Calculated properties

We ran r2SCAN on Ba2Ir2Sn2B (space group C2/m) and found that its Fermi-level DOS projected onto Ba 5d orbitals (per eV per Ba atom) is 0.34, its Fermi-level DOS projected onto Ir 5d orbitals (per eV per Ir atom) is 0.35, its Fermi-level DOS projected onto Sn 5s orbitals (per eV per Sn atom) is 0.020, its Fermi-level DOS projected onto Sn 5p orbitals (per eV per Sn atom) is 0.38 and its Fermi-level DOS projected onto B 2p orbitals (per eV per B atom) is 0.13.

We ran r2SCAN on copper gallium diselenide (CuGaSe2) (space group P3m1) and found that its Fermi-level DOS projected onto Cu 3d orbitals (per eV per Cu atom) is 0.20, its Fermi-level DOS projected onto Ga 4s orbitals (per eV per Ga atom) is 0.037, its Fermi-level DOS projected onto Ga 4p orbitals (per eV per Ga atom) is 0.030 and its Fermi-level DOS projected onto Se 4p orbitals (per eV per Se atom) is 0.13.

When Sm3GaC (space group Pm-3m) is calculated with r2SCAN, the Fermi-level DOS projected onto Sm 5d orbitals (per eV per Sm atom) is 0.21, the Fermi-level DOS projected onto Ga 4s orbitals (per eV per Ga atom) is 0.003, the Fermi-level DOS projected onto Ga 4p orbitals (per eV per Ga atom) is 0.25 and the Fermi-level DOS projected onto C 2p orbitals (per eV per C atom) is 0.33.

When CoNi (space group P-3m1) is calculated with r2SCAN, the Fermi-level DOS projected onto Co 3d orbitals (per eV per Co atom) is 0.52 and the Fermi-level DOS projected onto Ni 3d orbitals (per eV per Ni atom) is 0.72.